{"compound": "La₂Ru₅B₄", "space_group": "Fmmm", "method": "the RPA on the volume (on r2SCAN's orbitals)", "V_RPA [Å^3/atom]": 14.37}